Q: What does r2SCAN meta-GGA give for Ir6Zn2B (space group Fm-3m)?
A: The unit cell volume (Z = 4) is 490.7 Å³.

Q: What does MACE-MPA-0 (machine-learned potential) give for Sn3Pb5S2Se2Te4 (space group P1)?
A: The unit cell volume is 503.2 Å³ and the number of atoms in the cell is 16.

Q: What does DFT (PBE) give for FeS₄Sc₂ (space group Fd3̄m)?
A: The unit cell volume is 1154 Å³, the number of atoms in the cell is 56 and the volume per atom is 20.61 Å³.

Task: estimate the DFT (PBE) result for FeMnP (space group P4/nmm).
Answer: conventional cell volume (Z = 2) 71.02 Å³

Task: estimate the r2SCAN+rVV10 result for AsSc₅Se₄ (space group Immm).
Answer: volume of the unit cell (20 atoms) 403.6 Å³ and volume per atom 20.18 Å³

Task: estimate the r2SCAN meta-GGA result for FeNi₂V (space group Pmmm).
Answer: unit cell volume 45.32 Å³ and number of atoms in the cell 4

Q: What does LAK give for indium nitride?
A: The unit cell volume (Z = 2) is 64.87 Å³ and the volume per atom is 16.22 Å³.

Q: What does r2SCAN+rVV10 give for AgAuTe4 (space group P2/c)?
A: The volume of the unit cell (12 atoms) is 340.3 Å³.

Task: estimate the DFT-LDA result for CsLiSe₂Zn (space group I4̄m2).
Answer: unit cell volume 237.9 Å³ and number of atoms in the cell 10

Q: What does r2SCAN meta-GGA give for CaMg₂O₈V₂ (space group R3m)?
A: The unit cell volume (hexagonal axes, Z = 3) is 464.7 Å³.

Q: What does DFT (PBE) give for Ta3AlC2 (space group P63/mmc)?
A: The unit cell volume is 158.9 Å³ and the number of formula units Z is 2.

Q: What does r2SCAN meta-GGA give for Mg2HfO4 (space group C2/m)?
A: The cell volume V is 176.8 Å³ and the number of formula units Z is 2.

Q: What does MS-B86bl give for GeTi (space group Cmcm)?
A: The cell volume is 128.4 Å³ and the number of atoms in the cell is 8.

Q: What does DFT (PBEsol) give for CoGe₃Lu (space group I4mm)?
A: The cell volume is 168.3 Å³ and the number of formula units Z is 2.

Q: What does PET-OMAD-S (machine-learned potential) give for N₂RuZr (space group R3̄m)?
A: The unit-cell volume (hexagonal axes) is 124.3 Å³ and the number of formula units Z is 3.

Q: What does r2SCAN+rVV10 give for CdS₆Zn₅ (space group R3m)?
A: The conventional cell volume (hexagonal axes) is 727.7 Å³, the number of formula units Z is 3 and the volume per atom is 20.21 Å³.